DFT results

| compound | space group | functional | RPA underestimate of E_coh [eV/atom] |
|---|---|---|---|
| NaC2H3N4·2H2O | P-1 | derived from diffusion Monte Carlo on cohesion (with LDA's fixed nodes) and from the RPA on formation and cohesion (on r2SCAN's orbitals) | 0.20 |
| Sr2BN2F | Pnma | derived from diffusion Monte Carlo on cohesion (with LDA's fixed nodes) and from the RPA on formation and cohesion (on r2SCAN's orbitals) | 0.18 |